P-3m1 SrMg2Sb2(10-11) on P63mc BeO(11-20) was studied in r2SCAN+rVV10, where its work of separation equals 0.348 J/m², its shortest distance across equals 2.21 Å and its interface dipole equals 0.502 eV.

Within r2SCAN+rVV10, Mg(0001) bonded to V-terminated V3Si(001) is found to have a work of separation of 2.07 J/m², a work of adhesion (at most twice the metal's surface energy) of 1.33 J/m², a contact angle of 0 degrees and a spacing of 1.71 Å.

the Nb2Se3(10-1) [P21/m]/BaTiF6(10-10) [R-3m] interface was studied in r2SCAN+rVV10 (remark: this method failed a lab check: work of separation), where its work of separation equals 0.29 J/m².

the Si3Ge(210) [P-4m2] [diamond structure (310)]/CaAl4O7(100) [C2/c] interface was studied in r2SCAN+rVV10, where its work of separation equals 1.41 J/m², its shortest distance across equals 1.69 Å and its interface dipole equals 1.78 eV.

the TiO2(112) [I41/amd]/ZnSe(110) [F-43m] interface was studied in r2SCAN+rVV10, where its work of separation equals 0.274 J/m², its shortest distance across equals 1.90 Å and its interface dipole equals -0.172 eV.

Within r2SCAN+rVV10, the PtSn(10-10) [P63/mmc]/AgAlO2(10-10) [P63/mmc] interface (remark: this method failed a lab check: work of separation) is found to have a work of separation of 0.958 J/m².

the LaPd3(111) [Pm-3m]/BaTe(100) [Fm-3m] interface was studied in r2SCAN+rVV10 (remark: this method failed a lab check: work of separation), where its work of separation equals 1.01 J/m².

Within r2SCAN+rVV10, the Al2O3(01-12) [R-3c]/AlGaN2(010) [Pmc21] [wurtzite (10-10)] interface is found to have a work of separation of 1.26 J/m², a shortest distance across of 1.94 Å and an interface dipole of -0.154 eV.

Within r2SCAN+rVV10, the K3AuO(110) [Pm-3m]/GeTe(11-20) [R3m] interface is found to have a work of separation of 0.90 J/m², a shortest distance across of 1.73 Å and an interface dipole of -2.97 eV.

Within r2SCAN+rVV10, Bi(0001) bonded to NbN(001) is found to have a work of separation of 0.880 J/m², a work of adhesion (at most twice the metal's surface energy) of 0.622 J/m², a contact angle of 0 degrees and a spacing of 2.83 Å.

Within r2SCAN+rVV10, the CuBS2(101) [I-42d]/HfO2(001) [P42/nmc] interface is found to have a work of separation of 0.796 J/m², a shortest distance across of 1.95 Å and an interface dipole of -0.108 eV.

Within r2SCAN+rVV10, the SiS2(010) [Ibam]/As2Te3(001) [C2/m] interface is found to have a work of separation of 0.21 J/m², a shortest distance across of 3.46 Å and an interface dipole of -0.12 eV.

the Ta2AlC(0001) [P63/mmc]/BN(110) [F-43m] interface was studied in r2SCAN+rVV10 (remark: this method failed a lab check: work of separation), where its work of separation equals 3.77 J/m².

Co(0001) bonded to MoO3(100) was studied in r2SCAN+rVV10 (remark: this method failed its lab check), where its work of separation equals 1.03 J/m², its work of adhesion (at most twice the metal's surface energy) equals 1.03 J/m² and its contact angle equals 127 degrees.

Within r2SCAN+rVV10, the MoSe2(0001) [P63/mmc]/LaCuOSe(100) [P4/nmm] interface is found to have a work of separation of 0.448 J/m², a shortest distance across of 3.24 Å and an interface dipole of 0.444 eV.

Within r2SCAN+rVV10, the YRh2(111) [Fd-3m]/Zn(0001) [P63/mmc] interface is found to have a work of separation of 3.15 J/m², a shortest distance across of 2.50 Å and a contact potential of -0.830 eV.

Within r2SCAN+rVV10, the GdScO3(001) [Pnma]/KZnF3(110) [Pm-3m] interface is found to have a work of separation of 2.25 J/m², a shortest distance across of 1.93 Å and an interface dipole of -0.38 eV.

Within r2SCAN+rVV10, P63/mmc Zr(0001) on P63mc AlN(11-20), fit 2 (remark: this method failed a lab check: work of separation) is found to have a work of separation of 2.69 J/m².

Na(110) bonded to VSi2(11−21) was studied in r2SCAN+rVV10, where its work of separation equals 1.22 J/m², its work of adhesion (at most twice the metal's surface energy) equals 0.53 J/m², its contact angle equals 0 degrees and its spacing equals 2.38 Å.

Within r2SCAN+rVV10, the ZrSe3(001) [P21/m]/KBrO3(11-20) [R3m] interface is found to have a work of separation of 0.21 J/m², a shortest distance across of 3.06 Å and an interface dipole of -0.10 eV.

Within r2SCAN+rVV10, the InGaAs2(112) [P-4m2] [zincblende (110)]/ZrCl2(0001) [R3m] interface is found to have a work of separation of 0.20 J/m², a shortest distance across of 3.52 Å and an interface dipole of 0.15 eV.

Within r2SCAN+rVV10, the AuSn(10-10) [P63/mmc]/AgInS2(110) [I-42d] interface (remark: this method failed a lab check: work of separation) is found to have a work of separation of 1.06 J/m².

the KPrO2(0001) [R-3m]/Zn2SnO4(101) [Imma] [spinel (111)] interface was studied in r2SCAN+rVV10, where its work of separation equals 1.36 J/m², its shortest distance across equals 1.81 Å and its interface dipole equals -2.52 eV.

Within r2SCAN+rVV10, Fm-3m PbS(111) on F-43m GaAs(111)A, fit 4 is found to have a work of separation of 0.558 J/m², a shortest distance across of 2.37 Å and an interface dipole of -0.894 eV.

the GdVO4(100) [I41/amd]/LuVO4(100) [I41/amd] interface was studied in r2SCAN+rVV10, where its work of separation equals 1.64 J/m², its shortest distance across equals 2.24 Å and its interface dipole equals -0.178 eV.

the PdCoO2(01-15) [R-3m]/Ag2BaSnSe4(010) [I222] interface was studied in r2SCAN+rVV10 (remark: this method failed a lab check: work of separation), where its work of separation equals 1.22 J/m².

Within r2SCAN+rVV10, the SrNb4O6(001) [P4/mmm]/Bi(01-12) [R-3m] interface is found to have a work of separation of 0.860 J/m², a shortest distance across of 3.39 Å and a contact potential of -2.19 eV.

the WC(10-10) [P-6m2]/GaN(100) [F-43m] interface was studied in r2SCAN+rVV10 (remark: this method failed a lab check: work of separation), where its work of separation equals 4.11 J/m².

Within r2SCAN+rVV10, the In2Si2O7(010) [C2/m]/CdSe(10-10) [P63mc] interface is found to have a work of separation of 1.16 J/m², a shortest distance across of 2.17 Å and an interface dipole of -0.52 eV.

the CuAl(001) [C2/m]/PbTiO3(100) [P4mm] interface was studied in r2SCAN+rVV10 (remark: this method failed a lab check: work of separation), where its work of separation equals 2.09 J/m².

Within r2SCAN+rVV10, the AgInS2(110) [I-42d]/MgSiAs2(110) [I-42d] interface is found to have a work of separation of 1.52 J/m², a shortest distance across of 2.19 Å and an interface dipole of 0.29 eV.

Within r2SCAN+rVV10, the Pt(111) [Fm-3m]/Ti3AlC2(0001) [P63/mmc] interface, lattice match 2 is found to have a work of separation of 6.19 J/m², a shortest distance across of 2.46 Å and a contact potential of 0.975 eV.